Simulation summary

r2SCAN+rVV10 with HSE06 band edges run on Cd3BeSe4 in P-43m, Li on Be's site, in the growth that favours it most (remark: further charges may be stable) finished: midgap formation energy = 0.02 eV
r2SCAN with HSE06 band edges run on ferroelectric orthorhombic HfO2, Mg_{Hf} defect, under the most favorable growth conditions for the defect finished: midgap formation energy = -0.39 eV
r2SCAN+rVV10 with HSE06 band edges run on ordered CdTe0.875Se0.125 in F-43m, no. 216, Te_{Cd} defect, at (0.62, 0.62, 0.62), Wyckoff 16e, for the growth condition that minimizes the defect's E_f (remark: further charges may be stable) finished: midgap formation energy = 1.31 eV
r2SCAN with HSE06 band edges run on wurtzite-derived Mg2SbN3, N_{i} defect, in equilibrium with the host's decomposition products (remark: further charges may be stable) finished: midgap formation energy = 3.39 eV